DFT results

HSE predicts that the O 1s level in PZT 25/75 (I4mm, #107) has a binding energy EB (E_VBM = 0) of 527.13 eV.